Formula & Space group & Functional & Remark & Result \\
\hline
SnRuSe4 & Cmmm, orthorhombic & PBE & - & volume of the unit cell (Z = 2) 296.0 Å³ \\
magnesium tin nitride & R3m, rhombohedral & PET-OMAD-S (machine-learned potential) & - & conventional cell volume (hexagonal axes) 168.8 Å³; number of atoms in the cell 12 \\
MnAl3 & I4/mmm, tetragonal & r2SCAN & - & unit cell volume (8 atoms) 114.6 Å³ \\
MnGaB & Cmmm, orthorhombic & PBEsol & - & unit-cell volume (Z = 4) 128.3 Å³; volume per atom 10.69 Å³ \\
LaLuB6C6 & R3m, rhombohedral & PET-OMat-S (machine-learned potential) & doubtful: it relaxed to a cell whose proportions differ from the given one's by over 8% & unit cell volume (hexagonal axes, Z = 3) 418.1 Å³; volume per atom 9.954 Å³ \\
ZrV5C6 & P4/mmm, tetragonal & r2SCAN & - & cell volume V 116.2 Å³; number of formula units Z 1; volume per atom 9.682 Å³ \\
B2 CoFe & - & LDA & - & unit cell volume 21.19 Å³; number of formula units Z 1 \\
MoIrCo2 & P4/mmm, tetragonal & PBEsol & - & unit cell volume (Z = 1) 49.07 Å³; volume per atom 12.27 Å³ \\
HfNiOs2 & P4/mmm, tetragonal & r2SCAN & - & volume of the unit cell 58.24 Å³; number of formula units Z 1 \\
CoNi5 & C2/m, monoclinic & EAM (force field) & - & unit-cell volume (12 atoms) 131.3 Å³ \\
NbHf3O8 & C222, orthorhombic & MACE-MPA-0 (machine-learned potential) & - & cell volume V 337.1 Å³; number of formula units Z 2; volume per atom 14.05 Å³ \\
BaAg2Pd & Cmcm & r2SCAN & - & volume of the unit cell (16 atoms) 399.0 Å³ \\
Nb2PtAl3 & Cmmm & BEEF-vdW & - & cell volume (Z = 2) 194.0 Å³ \\
HfCrNb2C4 & C2/m & MACE-MPA-0 (machine-learned potential) & - & volume of the conventional unit cell (16 atoms) 176.5 Å³ \\
AgGeSb & F-43m & PET-OMAD-S (machine-learned potential) & - & volume of the conventional unit cell 274.8 Å³; number of atoms in the cell 12 \\
CuHg2GaSe3S & Cm & r²SCAN+SOC & - & unit cell volume (16 atoms) 390.9 Å³ \\